crystal  space group  functional  remark  result  lab value
FeAs2  Pnnm  DFT-r2SCAN  -  formation energy -0.1 eV per atom  formation enthalpy = -44 kJ/mol, or -0.152 eV/atom (orthorhombic)
α-Pt₁₂Si₅  -  DFT-r2SCAN  -  states at the Fermi level 0.31 per eV per atom  -
GaAu₃  #140  DFT-r2SCAN  -  nearest neighbours (Au–Ga) 2.65 Å  -
TaErO₄  #13  DFT-r2SCAN  -  bulk modulus 163 GPa  -
LaY3P4  Cmmm  DFT-HSE06  -  calculated band gap 0.0 eV  -
BaAg2SnTe3S  P1  r2SCAN+rVV10 and r2SCAN  -  strongest infrared line 325 cm-1; strongest infrared line's intensity 383 km/mol; total infrared intensity 1287 km/mol; highest polar longitudinal frequency 339 cm-1  -
Pt₄PdNi₄  #139  DFT-r2SCAN  -  mean Bader basin volume (Ni) 10.3 Å³; mean Bader basin volume (Pd) 14.5 Å³; mean Bader basin volume (Pt) 16.2 Å³  -
Rb3Pu2Br8  C2/m  r2SCAN+U  -  formation energy -1.9 eV per atom  -
RbPd(SO4)2  C2/m  DFT-r2SCAN  -  magnetic moment 0.0 μB per atom  -
NiFeTi₂Sb₂  #160  r2SCAN + SOC  The undoped crystal's own electrons and holes change the coefficient by 10 μV/K or more up to 10¹⁹ per cm³ at 900 K, and the second set's often at heavier doping and lower temperature too. Those values hang on the gap, and on giving electrons and holes the same relaxation time. HSE06 gives these bands a gap of 1.50 eV  undoped Seebeck coefficient (600 K) 281 μV/K; undoped Seebeck coefficient (900 K) 174 μV/K  -
PuLi₇O₆  #146  DFT-r2SCAN  -  magnetisation 0.25 T  -
La3Cu3Bi4  I-43d  r2SCAN+rVV10 and r2SCAN  -  largest longitudinal e 0.40 C/m²; largest longitudinal d 4.2 pC/N; largest shear d 7.3 pC/N; size of hydrostatic d 0.0 pC/N; largest longitudinal g 15.5 mV m/N; largest thickness coupling k2 0.4 %  -
SnAg₂AsSe₄  #1  DFT-r2SCAN  -  elastic constant (C45) 1.1 GPa; elastic constant (C46) -0.9 GPa; elastic constant (C56) 3.6 GPa  -
Pd7ZnP2  I4/mmm  DFT-r2SCAN  -  states at the Fermi level per eV per atom of its element (Pd 4d) 0.26; states at the Fermi level per eV per atom of its element (Zn 3d) 0.009; states at the Fermi level per eV per atom of its element (P 3p) 0.49  -
CoCs₃O₂  #62  r2SCAN+rVV10  -  energy above hull 0.0 meV/atom; cohesive energy 3.40 eV/atom; density 4.97 g/cm³  -
Co₃MnN  #221  DFT-r2SCAN  -  log moment slope with log volume 0.42; hydrostatic bulk modulus 217 GPa  -